Simulation summary

r2SCAN run on BaCuMgSe3 (Cmcm) finished: elastic constant (C44) = 16.7 GPa, elastic constant (C55) = 15.3 GPa, elastic constant (C66) = 30.0 GPa
DD-r²SCANH run on C6H2B2Cl2O4 (P-1) finished: theoretical band gap = 6.1 eV
r2SCAN run on langasite-type CNGS (remark: signs depend on the cell's orientation) finished: second-harmonic coefficient (d11) = -0.96 pm/V
vdW-DF-cx run on HgPb₂Se₆Sn₃ (C2/m, monoclinic), -3% axial strain along [010] at fixed cross-section (remark: doubtful: the gap is so narrow that the bands may be crossed or inverted) finished: theoretical smallest direct gap = 0.385 eV
r²SCAN+rVV10 shifted to the HSE06 gap run on BaTe (barium telluride) (Pm-3m, cubic) finished: refractive index at long wavelengths = 2.67, electronic permittivity = 7.14, refractive index at 589 nm = 3.01, onset of direct absorption at 1 per μm = 1.74 eV, theoretical onset above band gap = 0.29 eV, onset of direct absorption at 10 per μm = 2.18 eV; vs lab value: BaTe (Fm-3m): refractive index 2.44 (at 589 nm); BaTe (rock-salt, Fm-3m): electronic permittivity 5.66
r2SCAN run on Ni3CoS4 (P-43m) finished: states at the Fermi level per eV per atom of its element (Ni 3d) = 0.78, states at the Fermi level per eV per atom of its element (Co 3d) = 0.43, states at the Fermi level per eV per atom of its element (S 3p) = 0.48
r²SCAN shifted to the HSE06 gap run on Ra2InO3Cl (P4/nmm) finished: refractive index at 589 nm (across c) = 2.00, refractive index at 589 nm (along c) = 1.97
r2SCAN run on Ba₁₂InSi₅ (Immm, orthorhombic) finished: electrons per atom (filled shells, Si 3p) = 4.0, band centre from the Fermi level (filled shells, Si 3p) = -1.25 eV